Simulation summary

According to HSE06, TaSe2S (Cmcm) has a computed Eg (with SOC) of 0.00 eV.

At the r²SCAN level, ZnTaTi2 (P4/mmm) shows a computed Eg (with SOC) of 0.00 eV.

At the HSE06 level, CaZnSb2 (Pnma) shows a computed Eg (with SOC) of 0.00 eV.

According to r²SCAN, Pt2Rh4Sc2B (I4/mmm) has a computed Eg (with SOC) of 0.00 eV.

According to r²SCAN, V7Sn (I4/mmm) has a computed Eg (with SOC) of 0.00 eV.

At the HSE06 level, TiPb3Ba4O12 (R-3c) shows a computed Eg (with SOC) of 1.74 eV, a calculated density of 7.94 g/cm³ and an energy above the lowest-energy combination of other phases of 20 meV per atom.